Computed values

C20H18N2O8 (P-1) by r²SCAN+rVV10 => electron m* at 37° relative to [10−1] 4.4 m₀, electron m* at 21° relative to [101] 5.6 m₀, me* at 3° from the (010) plane normal 10 m₀
Br4O3Pa2 (C2/m) by r²SCAN+rVV10 => conduction-band effective mass at 18° from the normal to the (001) plane 10 m₀, b-axis electron effective mass 30 m₀, electron effective mass at 18° from the a axis 47 m₀
C16H14S2 (P-1) by r²SCAN+rVV10 => electron mass parallel to the a-axis 0.46 m₀, me* at 2° from b 5.9 m₀
C38H8F20Mo2N2O8 (P-1) by r²SCAN+rVV10 => electron effective mass at 11° from the a axis 12 m₀
Ca2N4WZn (Pmn21) by r²SCAN => effective mass of electrons along the crystallographic c axis 1.3 m₀, electron mass parallel to the a-axis 2.2 m₀, b-axis electron effective mass 3.0 m₀
Sr4Mn3O10 (Cmce) by r²SCAN+U => effective mass of electrons along the crystallographic c axis 9.0 m₀, electron mass parallel to the a-axis 9.7 m₀
PS2Se2Y (P-1) by r²SCAN+rVV10 => electron m* at 15° relative to [110] 0.68 m₀, electron m* at 18° relative to [1−1−1] 0.89 m₀, effective electron mass at 23° to the c direction 2.4 m₀
CaTiO3 (calcium titanate) (P21/c) by r²SCAN => b-axis electron effective mass 2.7 m₀, conduction-band effective mass at 14° from the normal to the (001) plane 4.3 m₀, electron effective mass at 14° from the a axis 6.9 m₀
In2VO5 (Cmcm) by r²SCAN+U => electron mass parallel to the a-axis 2.4 m₀, effective mass of electrons along the crystallographic c axis 11 m₀
InCrSn2Cl8 (P-1) by r²SCAN+U+rVV10 => electron m* at 7° relative to [10−1] 1.3 m₀, me* at 5° from the (010) plane normal 7.9 m₀, electron m* at 10° relative to [101] 11 m₀
Cl4Cs2I2Pu (I4/mmm) by r²SCAN+rVV10 => effective mass of electrons along the crystallographic c axis 2.0 m₀
BaTe3S6 (Cmc21) by r²SCAN+rVV10 => electron mass parallel to the a-axis 0.38 m₀, effective mass of electrons along the crystallographic c axis 0.50 m₀, b-axis electron effective mass 1.8 m₀